DFT (LDA) predicts that full-Heusler MnIr₂Si has a total magnetic moment of 4.6 μB per formula unit.
DFT-PBE predicts that Co9Mn5 (P3m1) (remark: doubtful; another spin order may be lower) has a total magnetic moment per formula unit of 8.75 Bohr magnetons.
DFT-r2SCAN gives SrCaU2O8 (P21/m) a total moment μ_tot of 0.00 μB per formula unit.
r2SCAN+rVV10 predicts that RbSbB₆O₁₂ (P2₁3) has a total magnetic moment per formula unit of 0.00 μB.
DFT-r2SCAN predicts that NpNi₂Ge₂ (I4/mmm) has a magnetic moment of 0.00 μB per formula unit.
DFT-PBEsol gives SrCo₂P₂ (I4/mmm) a total magnetic moment per formula unit of 0.65 μB.
DFT-r2SCAN predicts that TiNbGaC (P-3m1) has a total spin moment of 0.00 μB/formula unit.
DFT-r2SCAN gives UTa₄N₅ (P6₃/mmc) (remark: the magnetic order is undecided) a net moment per formula unit of 1.89 μB.
DFT (LDA) gives MoFeNi₂ (Pmmm) a net magnetic moment of 0.00 μB/formula unit.
DFT-PBE gives VNiSi (P-62m) (remark: not the ground state) a total moment μ_tot of 0.70 μB per formula unit.
r2SCAN+U+rVV10 gives K3NaFeCl6 (C2/m) (remark: the magnetic order is undecided) a total magnetic moment of 4.00 μB/formula unit.
r2SCAN+rVV10 predicts that Hg2As3I (C2/c) has a total magnetic moment per formula unit of 0.00 Bohr magnetons.
DFT-r2SCAN predicts that Li₂Gd₂InSn (P-6m2) has a magnetic moment of 15.17 μB per formula unit.
r2SCAN+U gives Fe2BP3O12 (P63/m) a total magnetic moment of 0.00 μB per formula unit.
r2SCAN+rVV10 gives SbTeSe (C2/m) a total spin moment per formula unit of 0.00 μB.
r2SCAN+rVV10 predicts that KAuS (Cmcm) has a net magnetic moment of 0.00 μB per formula unit.
r2SCAN+D4 predicts that TeSe₂ (P-3m1) has a total magnetic moment per formula unit of 0.00 μB.
DFT-r2SCAN predicts that Fe₄BiAs₁₂ (Im-3) has a magnetic moment of 0.00 μB per formula unit.
DFT-r2SCAN predicts that Ag5Te2Br (P4/ncc) has a net moment per formula unit of 0.00 μB.
DFT-r2SCAN gives Sr₂YbPaO₆ (R-3m) a net magnetic moment of 1.0 μB per formula unit.
DFT-r2SCAN gives Ni8Ru (I4/mmm) a magnetic moment of 7.81 μB per formula unit.
DFT-r2SCAN gives Co₂CuGe₂ (Pmma) a total magnetic moment of 0.89 μB/formula unit.
HSE03 predicts that Fe2Pd8Sb (C2/m) has a total spin moment of 8.47 μB/formula unit.
DFT-r2SCAN gives Ti6PtSn (Pm-3) (remark: the magnetic order is undecided) a total magnetic moment per formula unit of 0.47 μB.
DFT-r2SCAN predicts that K₃CuTe₂ (R32) has a total spin moment of 0.00 μB per formula unit.
HSEsol predicts that CsErZnTe3 (Cmcm) (remark: 4f moments left out) has a total magnetic moment of 0.00 μB per formula unit.
DFT-r2SCAN gives YHf2N (P63/mmc) (remark: the magnetic order is undecided) a magnetic moment of 1.25 μB per formula unit.
DFT-HSE06 predicts that Sb₂CrO₂Te₃ (I4/mmm) (remark: another spin order may be lower) has a total spin moment of 2.98 μB/formula unit.
DFT-r2SCAN predicts that Dy₂Si₉B₃₆C (Cm) (remark: 4f moments left out) has a net moment per formula unit of 0.00 μB.
AM05 predicts that H₂InCrO₄ (Pm) (remark: another spin order may be lower) has a net magnetic moment of 3.00 μB per formula unit.
r2SCAN+rVV10 predicts that GaTeI (Pmn2₁) has a total magnetic moment per formula unit of 0.00 Bohr magnetons.
DFT-PBEsol predicts that rock-salt neptunium monophosphide has a magnetic moment per formula unit of 3.57 μB.